Computed values

[PBEsol+DMFT] molybdenum digermanide (MoGe2) in #180: electronic heat capacity coefficient γ = 1.014 mJ/(mol K²)
[PBEsol+DMFT] VAg3Se4 in #44: electronic heat capacity coefficient γ = 12.592 mJ/(mol K²)
[PBEsol+DMFT] D022 niobium trialuminide (NbAl3): electronic heat capacity coefficient γ = 1.676 mJ/(mol K²)
[PBEsol+DMFT] TlPd2Pt in #12: electronic heat capacity coefficient γ = 6.444 mJ/(mol K²)